First-principles data

NaMg4PAs2 in P4/mmm, No. 123 was studied in DFT (PBEsol) (remark: without LO-TO splitting), where its highest Γ-point phonon frequency equals 322 cm-1.
YNiF6 in P-1, No. 2 was studied in r2SCAN+U, where its m_h* along [1−1−1] equals 1.5 m_e and its effective hole mass 5° away from the [11−1] direction equals 2.6 m_e.